Calculated properties

MgCuLiGeS$_{4}$ in I$\bar{4}$ was studied in HSE06+D3, where its cell volume (16 atoms) equals 305.3 Å³.

Within SCAN0, ordered Ge$_{0.25}$Si$_{0.75}$ in Pmmn is found to have a unit cell volume of 162.5 Å³ and a number of atoms in the cell of 8.

pyrite-type RuS2 in Pa-3 was studied in LAK, where its volume of the conventional unit cell equals 188.3 Å³ and its number of atoms in the cell equals 12.

Within DFT-r2SCAN, AuLa$_{2}$ in Pnma is found to have a conventional cell volume of 367.2 Å³ and a number of formula units Z of 4.

Within PET-OMat-S (machine-learned potential), Al$_{3}$Ga$_{2}$As$_{5}$ in Cm is found to have a unit cell volume of 473.0 Å³, a number of formula units Z of 2 and a volume per atom of 23.65 Å³.

Within MACE-MPA-0+D3(BJ) (machine-learned potential), ScBiO2Se in I4mm is found to have a volume of the conventional unit cell (10 atoms) of 164.5 Å³.

Within SevenNet-l3i5 (machine-learned potential), Pd$_{6}$LuNaO$_{8}$ in Pm$\bar{3}$ is found to have a unit cell volume of 196.6 Å³ and a number of formula units Z of 1.

cubic quadruple perovskite Mn$_{7}$CaO$_{12}$ was studied in DFT-r2SCAN, where its cell volume V (40 atoms) equals 398.4 Å³.

Within DFT-r2SCAN, Bi$_{16}$Cu$_{4}$Ni$_{14}$Mg$_{5}$Li$_{6}$ in R$\bar{3}$m is found to have a unit cell volume (hexagonal axes) of 2649 Å³ and a number of atoms in the cell of 135.

Within PBEsol+D3(BJ), SnLiCsBr$_{4}$Cl$_{2}$ in C2 is found to have a volume of the conventional unit cell of 588.7 Å³ and a number of atoms in the cell of 18.

MoNaO$_{3}$ in R$\bar{3}$c was studied in DFT (LDA), where its conventional cell volume (hexagonal axes) equals 335.4 Å³, its number of atoms in the cell equals 30 and its volume per atom equals 11.18 Å³.

Within r2SCAN+rVV10, AgInTeSe in Cc is found to have a volume of the unit cell (Z = 4) of 486.2 Å³ and a volume per atom of 30.39 Å³.

Ta$_{3}$B$_{2}$Si in P$\bar{3}$m1 was studied in PET-OMAD-S (machine-learned potential), where its cell volume V equals 81.14 Å³ and its number of atoms in the cell equals 6.

Within SCAN+rVV10, VAu$_{2}$AgSe$_{4}$ in P$\bar{4}$2m is found to have a cell volume of 208.4 Å³, a number of atoms in the cell of 8 and a volume per atom of 26.05 Å³.

Within DFT-r2SCAN, W$_{3}$VCN$_{3}$ in P$\bar{6}$m2 is found to have a cell volume V (Z = 1) of 78.77 Å³.

1T-niobium disulfide was studied in r2SCAN+D3(BJ), where its unit-cell volume (Z = 1) equals 57.97 Å³.